Computed values

compound; space group; case; method; remark; result; measured
orthorhombic Mn-Ag-Zn compound MnAg2Zn4; Cmmm; -; DFT (r2SCAN); -; "energy above hull 62 meV/atom; cohesive energy 2.13 eV/atom; states at Fermi level 0.34 per eV per atom; unenhanced Sommerfeld coefficient 5.60 mJ/(mol K²); density 8.26 g/cm³"; -
HfTiCSb; P63mc; -; PBEsol+DMFT; -; electronic heat capacity coefficient γ 5.620 mJ/(mol K²); -
hexagonal La-Y-Cu compound LaY2Cu6; P6/mmm; -; DFT (r2SCAN); -; "energy above hull 16 meV/atom; cohesive energy 4.16 eV/atom; states at Fermi level 0.68 per eV per atom; unenhanced Sommerfeld coefficient 14.40 mJ/(mol K²); density 6.79 g/cm³"; -
tetragonal Sc-Ta-Pt compound ScTa2Pt9; P4/mmm; -; DFT (r2SCAN); -; "energy above hull 68 meV/atom; cohesive energy 6.75 eV/atom; states at Fermi level 0.59 per eV per atom; unenhanced Sommerfeld coefficient 16.7 mJ/(mol K²); density 19.06 g/cm³; formation energy with spin-orbit coupling -0.809 eV/atom"; -
orthorhombic vanadium tungsten boride (VWB2); Imm2; -; PBEsol+DMFT; -; electronic heat capacity coefficient γ 5.436 mJ/(mol K²); -
hexagonal Zr-Ni-Ir-Zn compound Zr3Ni2IrZn3; P-62m; -; DFT (r2SCAN); -; "energy above hull 73 meV/atom; cohesive energy 4.71 eV/atom; states at Fermi level 0.64 per eV per atom; unenhanced Sommerfeld coefficient 13.50 mJ/(mol K²); density 9.05 g/cm³; formation energy with spin-orbit coupling -0.495 eV/atom"; -
PtRhO2; R-3m; -; DFT (r2SCAN); -; "energy above hull 4 meV/atom; cohesive energy 4.91 eV/atom; states at Fermi level 0.09 per eV per atom; unenhanced Sommerfeld coefficient 0.88 mJ/(mol K²); density 11.54 g/cm³; formation energy with spin-orbit coupling -0.710 eV/atom"; -
CuY metallic glass (atomic ratio Cu:Y = 62:38); -; -; DFT (r2SCAN); a learned potential made the glass; "vibrational entropy at 300 K 4.83 k_B per atom; zero-point energy 23.7 meV/atom"; -
Pd2Si; I4/mmm; -; PET-OMAD-S (machine-learned potential); -; "lowest optical phonon at the zone centre (negative if imaginary) 101.8 cm⁻¹; mean linear thermal expansion coefficient at 300 K 12.84 10⁻⁶/K; mean Grüneisen parameter at 300 K 2.385; heat capacity at constant pressure at 300 K 71.64 J/(mol K); entropy at 298.15 K 100.35 J/(mol K)"; Pd2Si (P-62m): linear thermal expansion coefficient 15.5 10⁻⁶/K
monoclinic Sr2FeSbO6; P2_1/c; -; r2SCAN+U; -; "isochoric heat capacity (50 K) 35 J/(mol K); isochoric heat capacity (100 K) 94 J/(mol K); isochoric heat capacity (200 K) 166 J/(mol K); isochoric heat capacity (298 K) 201 J/(mol K); isochoric heat capacity (600 K) 234 J/(mol K); isochoric heat capacity (1000 K) 244 J/(mol K)"; -
monoclinic Rh-Au-Sn compound RhAu2Sn4; C2/m; -; DFT (r2SCAN); -; "energy above hull 13 meV/atom; cohesive energy 3.85 eV/atom; states at Fermi level 0.36 per eV per atom; unenhanced Sommerfeld coefficient 5.88 mJ/(mol K²); density 10.22 g/cm³; formation energy with spin-orbit coupling -0.243 eV/atom"; -
(001)-oriented tetragonal Rh-Pt compound Rh2Pt3 surface; I4/mmm; film thickness 9.7 Å; PBEsol+DMFT; -; electronic heat capacity coefficient γ 28.560 mJ/(mol K²); -
RbKAl2Sn2; P4mm; -; DFT (r2SCAN); -; "energy above hull 33 meV/atom; cohesive energy 2.77 eV/atom; states at Fermi level 0.18 per eV per atom; unenhanced Sommerfeld coefficient 2.46 mJ/(mol K²); density 3.67 g/cm³; formation energy with spin-orbit coupling -0.217 eV/atom"; -
orthorhombic V-Cu compound V3Cu; Cmmm; -; PBEsol+DMFT; -; electronic heat capacity coefficient γ 10.924 mJ/(mol K²); -
ZrRuCo4; F-43m; -1% biaxial strain in the (001) plane; PBEsol+DMFT; -; electronic heat capacity coefficient γ 71.46 mJ/(mol K²); -
rhombohedral yttrium tin carbide (Y2SnC); R-3m; -; DFT (r2SCAN); -; "energy above hull 73 meV/atom; cohesive energy 5.44 eV/atom; states at Fermi level 0.27 per eV per atom; unenhanced Sommerfeld coefficient 2.52 mJ/(mol K²); density 5.70 g/cm³; formation energy with spin-orbit coupling -0.662 eV/atom"; -
tetragonal Li-Au-Al compound Li3Au4Al; I4/mmm; -; DFT (r2SCAN); -; "energy above hull 3 meV/atom; cohesive energy 3.30 eV/atom; states at Fermi level 0.24 per eV per atom; unenhanced Sommerfeld coefficient 4.48 mJ/(mol K²); density 11.63 g/cm³; formation energy with spin-orbit coupling -0.553 eV/atom"; -
tetragonal actinium platinum silicide (AcPt2Si2); P4/nmm; -; DFT (r2SCAN); -; "energy above hull 0.0 meV/atom; cohesive energy 5.95 eV/atom; states at Fermi level 0.51 per eV per atom; unenhanced Sommerfeld coefficient 5.95 mJ/(mol K²); density 11.64 g/cm³; formation energy with spin-orbit coupling -1.097 eV/atom"; -
rhombohedral Ta-W-Mo compound Ta2W3Mo2; R-3m; -; PBEsol+DMFT; -; electronic heat capacity coefficient γ 6.769 mJ/(mol K²); -
ScZrTi2Sb2; I4mm; -; PBEsol+DMFT; -; electronic heat capacity coefficient γ 15.342 mJ/(mol K²); -
tetragonal Ti-Fe-Al compound TiFe4Al8; I4/mmm; -; DFT (r2SCAN); -; "energy above hull 0.0 meV/atom; cohesive energy 4.32 eV/atom; states at Fermi level 0.40 per eV per atom; unenhanced Sommerfeld coefficient 12.1 mJ/(mol K²); density 4.49 g/cm³"; -
monoclinic magnesium nickel silicide (Mg3NiSi3); C2/m; -; DFT (r2SCAN); -; "energy above hull 59 meV/atom; cohesive energy 3.62 eV/atom; states at Fermi level 0.29 per eV per atom; unenhanced Sommerfeld coefficient 4.83 mJ/(mol K²); density 3.09 g/cm³"; -
rhombohedral Pt-Ga-Al compound Pt4Ga3Al; R3; -; DFT (r2SCAN); -; "energy above hull 27 meV/atom; cohesive energy 5.14 eV/atom; states at Fermi level 0.20 per eV per atom; unenhanced Sommerfeld coefficient 3.76 mJ/(mol K²); density 14.28 g/cm³; formation energy with spin-orbit coupling -0.747 eV/atom"; -
trigonal titanium oxide (Ti6O); P-31c; -; DFT (r2SCAN); -; "energy above hull 0.0 meV/atom; cohesive energy 5.31 eV/atom; states at Fermi level 0.53 per eV per atom; unenhanced Sommerfeld coefficient 8.75 mJ/(mol K²); density 4.73 g/cm³"; -